Computed values

Ba2IrCuN [P4/mmm, No. 123]
functional: r²SCAN+rVV10
energy above the ground-state hull: 36 meV atom⁻¹
atomisation energy per atom: 4.62 eV/atom
total density of states (TDOS) at EF: 0.37 per eV per atom
γ_bare: 4.40 mJ/(mol K²)
crystallographic density Dx: 7.43 g/cm3
formation energy E_f calculated with spin–orbit coupling (SOC): -0.420 eV/atom